First-principles data

r²SCAN predicts that Zr4Mo3 (space group P6/mmm) has a reflectance (450 nm) of 63 %, a reflectance (550 nm) of 64 %, a reflectance (633 nm) of 66 % and a reflectance (650 nm) of 66 %.
r²SCAN predicts that silver tantalate (space group R-3) has a field gradient Vzz (Ag) of -0.134 ×10²¹ V/m², a field gradient's asymmetry (Ag) of 0.00, a field gradient Vzz (Ta) of 7.87 ×10²¹ V/m², a field gradient's asymmetry (Ta) of 0.00, a quadrupole coupling size (Ta) of 603 MHz and a highest NQR line (Ta) of 129 MHz.